Q: What does r2SCAN with the gap of HSE06, with independent particles give for tetragonal scheelite lutetium orthoniobate?
A: The highest principal long-wave refractive index is 2.16 and the energy of the single oscillator that stands for its dispersion is 9.4 eV.